DFT results

r²SCAN shifted to the HSE06 gap + spin-orbit coupling predicts that Na3NpO4(OH)2 (Fdd2, orthorhombic) has a photon energy hν at the 1 per micron onset of direct absorption of 3.36 eV, a calculated blueshift of the absorption onset from the bandgap of 0.14 eV, a photon energy hν at the 10 per micron onset of direct absorption of 4.74 eV, an optical absorption coefficient for vertical transitions at a wavelength of 589 nm of 0.00 per μm and a theoretical maximum power conversion efficiency of a 0.5 μm thick solar cell from direct absorption of 1.6 %.

r²SCAN+rVV10 shifted to the HSE06 gap predicts that SiBr4 (P21/c) has a photon energy hν at the 1 per micron onset of direct absorption of 5.60 eV, a calculated blueshift of the absorption onset from the bandgap of 0.25 eV, a photon energy hν at the 10 per micron onset of direct absorption of 5.79 eV, an optical absorption coefficient for vertical transitions at a wavelength of 589 nm of 0.00 per μm and a theoretical maximum power conversion efficiency of a 0.5 μm thick solar cell from direct absorption of 0.0 %.

r²SCAN shifted to the HSE06 gap gives NaZrO(PO4) (C2/c, monoclinic) a photon energy hν at the 1 per micron onset of direct absorption of 6.28 eV, a calculated blueshift of the absorption onset from the bandgap of 0.40 eV, a photon energy hν at the 10 per micron onset of direct absorption of 6.39 eV, an optical absorption coefficient for vertical transitions at a wavelength of 589 nm of 0.00 per μm and a theoretical maximum power conversion efficiency of a 0.5 μm thick solar cell from direct absorption of 0.0 %.

r²SCAN shifted to the HSE06 gap predicts that Ba2As2TeO9 (P-1) has a photon energy hν at the 1 per micron onset of direct absorption of 5.14 eV, a calculated blueshift of the absorption onset from the bandgap of 0.00 eV, a photon energy hν at the 10 per micron onset of direct absorption of 5.48 eV, an optical absorption coefficient for vertical transitions at a wavelength of 589 nm of 0.00 per μm and a theoretical maximum power conversion efficiency of a 0.5 μm thick solar cell from direct absorption of 0.0 %.